Simulation summary

With DFT (r2SCAN), we obtain for CdZn4SeTe4 (Imm2) a unit cell volume (20 atoms) of 571.2 Å³ and a volume per atom of 28.56 Å³.
Calculations on AgAlCuHf (F-43m) with hybrid DFT (HSE06) yield a unit cell volume (Z = 4) of 260.9 Å³.
With Hartree-Fock, we obtain for Mg4SnSe5 (Immm) a conventional cell volume of 473.4 Å³, a number of atoms in the cell of 20 and a volume per atom of 23.67 Å³.
Calculations on CdSnTe4Tl2 (I-42m) with DFT (r2SCAN) yield a unit-cell volume (16 atoms) of 543.8 Å³.
Calculations on BNbRu (P-62m) with DFT (PBEsol) yield a unit cell volume of 108.2 Å³, a number of atoms in the cell of 9 and a volume per atom of 12.02 Å³.
With revPBE, we obtain for Co9Ir2Rh (P-62m) a cell volume (12 atoms) of 147.7 Å³ and a volume per atom of 12.31 Å³.
Calculations on AgCNS (Cm) with PET-OMAD-S (machine-learned potential) yield a conventional cell volume of 173.3 Å³, a number of atoms in the cell of 8 and a volume per atom of 21.66 Å³.
Calculations on Ca3KO6Rh (R-3c) with DFT (r2SCAN) yield a unit cell volume (hexagonal axes, 66 atoms) of 863.3 Å³.